DFT results

formula & space group & theory & remark & net magnetic moment [μB/formula unit] \\
\hline
TlSe-type TlS & - & r2SCAN+rVV10 & - & 0.00 \\
Na2LiTaO4 & P2/c & DFT-PBE & - & 0.00 \\
BiSb3Te6 & R-3m & HSE06+D3 & - & 0.00 \\
PbAmF7 & P21 & DFT-r2SCAN & - & 0.00 \\
CaNbF6 & P-1 & DFT-r2SCAN & - & 1.00 \\
HfCoRh4Zn2 & P4/mmm & DFT-r2SCAN & - & 0.00 \\
KNi2As & P63/mmc & DFT-r2SCAN & - & 0.00 \\
Mg3Zr4NbN8 & R-3m & DFT-r2SCAN & - & 0.00 \\
TiSi2O6 & C2/c & DFT-HSE06 & - & 0.00 \\
B2 CoGa & Pm-3m & DFT-r2SCAN & - & 0.00 \\
CrWF7 & P-1 & r2SCAN+U+rVV10 & the magnetic order is undecided & 2.75 \\
CeYbS3 & Cmcm & DFT-r2SCAN & - & 0.00 \\
Ca2AsBr & R-3m & r2SCAN+rVV10 & - & 0.00 \\
Ga6Sb4O15 & P63mc & DFT-r2SCAN & - & 0.00 \\
LaBi3Mn4O12 & Pm & DFT-r2SCAN & - & 16.0 \\
CuGa3As2Te2 & P-4m2 & DFT-HSE06 & - & 0.00 \\